Simulation summary

Compound  Space group  Case  Theory  Remark  Result
Ca3In2Si3O12  Ia-3d  Dy on Ca's site, in the growth that favours it most  r2SCAN with HSE06 band edges  further charges may be stable  formation energy with Fermi level in mid gap -0.59 eV
TiIr4Zn3  I4/mmm  -  r2SCAN  -  colour CIELAB (L*) 77; colour CIELAB (a*) 0.00; colour CIELAB (b*) -2; colour CIELAB (C*) 2
SiSe2  P21/c  N-for-Se substitution (N(Se)), atomic position 4e: 0.42, 0.17, 0.4  r2SCAN+rVV10 with HSE06 band edges  further charges may be stable  zero phonon line (electron capture at charge 0) 2.26 eV; relaxation energy (electron capture at charge 0) 0.29 eV; mean phonon energy (electron capture at charge 0) 37 meV; lower bound on the Huang Rhys factor (electron capture at charge 0) 7.9; classical barrier to nonradiative capture (electron capture at charge 0) 3.30 eV; emission peak if radiative (electron capture at charge 0) 1.97 eV
Ag2Au8Zn3  Cmmm  -  r2SCAN  -  colour CIELAB (L*) 90; colour CIELAB (a*) 0.00; colour CIELAB (b*) 11; colour CIELAB (C*) 11
Mo2B(101) (I4/mcm)/Nb2O5(100) (C2/c) interface  -  -  r2SCAN+rVV10  -  shortest distance across 1.97 Å; interface dipole -1.18 eV
Ga2Te4S  C2/m  -  r2SCAN+rVV10  doubtful: it includes the strain energy of another functional's geometry  energy of mixing from Ga2Te5 and Ga2S5 in the C2/m structure 120.5 meV/atom
Cs2Mn3Te4  Ibam  -  r2SCAN+rVV10 and HSE06  -  strongest infrared line 180 cm-1; strongest infrared line's intensity 277 km/mol; total infrared intensity 766 km/mol; highest polar longitudinal frequency 219 cm-1
K2MgSiTe4  I-42m  -  r2SCAN+rVV10  -  nearest neighbours (Si–Te) 2.54 Å; nearest neighbours (Mg–Te) 2.82 Å; nearest neighbours (K–K) 3.54 Å